Computed values

At the r²SCAN level, ScCo3C (space group Pm-3m) shows a phonon contribution to the entropy (T = 50 K) of 6.0 J/(mol K), a phonon contribution to the entropy (T = 100 K) of 30.5 J/(mol K), a phonon contribution to the entropy (T = 200 K) of 82.0 J/(mol K), a phonon contribution to the entropy (T = 298 K) of 121.0 J/(mol K), a phonon contribution to the entropy (T = 600 K) of 200.0 J/(mol K) and a phonon contribution to the entropy (T = 1000 K) of 261.5 J/(mol K).
At the r2SCAN+rVV10 level, Ag2HgGeTe2Se2 (space group C2) shows a phonon contribution to the entropy (T = 50 K) of 94.4 J/(mol K), a phonon contribution to the entropy (T = 100 K) of 184.0 J/(mol K), a phonon contribution to the entropy (T = 200 K) of 304.0 J/(mol K), a phonon contribution to the entropy (T = 298 K) of 380.0 J/(mol K), a phonon contribution to the entropy (T = 600 K) of 517.6 J/(mol K) and a phonon contribution to the entropy (T = 1000 K) of 618.4 J/(mol K).
According to r²SCAN, TlPTeO5 (space group P-1) has a phonon contribution to the entropy (T = 50 K) of 34.4 J/(mol K), a phonon contribution to the entropy (T = 100 K) of 76.0 J/(mol K), a phonon contribution to the entropy (T = 200 K) of 143.2 J/(mol K), a phonon contribution to the entropy (T = 298 K) of 195.2 J/(mol K), a phonon contribution to the entropy (T = 600 K) of 309.6 J/(mol K) and a phonon contribution to the entropy (T = 1000 K) of 404.8 J/(mol K).
According to r2SCAN+rVV10, C16H14K2N6O5 (space group C2) has a phonon contribution to the entropy (T = 50 K) of 77 J/(mol K), a phonon contribution to the entropy (T = 100 K) of 189 J/(mol K), a phonon contribution to the entropy (T = 200 K) of 370 J/(mol K), a phonon contribution to the entropy (T = 298 K) of 520 J/(mol K), a phonon contribution to the entropy (T = 600 K) of 916 J/(mol K) and a phonon contribution to the entropy (T = 1000 K) of 1316 J/(mol K).